Calculated properties

| compound | symmetry | method | result |
|---|---|---|---|
| Pd$_{5}$Sc$_{4}$Y | P4/mmm | DFT (r2SCAN) | shear modulus G 40.7 GPa; elastic modulus (E) 109 GPa; Poisson coefficient 0.34; theoretical density 7.17 g/cm3; bulk modulus (K) 116 GPa; universal anisotropy index (5G_V/G$_{R}$ + K$_{V}$/K$_{R}$ − 6) 0.06 |
| LiS$_{3}$SbSr | P2$_{1}$/c | DFT (r2SCAN) | shear modulus G 16.6 GPa; elastic modulus (E) 42.2 GPa; Poisson coefficient 0.27; theoretical density 3.50 g/cm3; bulk modulus (K) 30.4 GPa; universal anisotropy index (5G_V/G$_{R}$ + K$_{V}$/K$_{R}$ − 6) 0.53 |
| Cs2HgS | Fm-3m | r²SCAN+rVV10 | shear modulus G 9 GPa; elastic modulus (E) 24 GPa |
| BHf$_{4}$N$_{3}$ | Pm$\bar{3}$m | DFT (r2SCAN) | shear modulus G 179 GPa; elastic modulus (E) 433 GPa |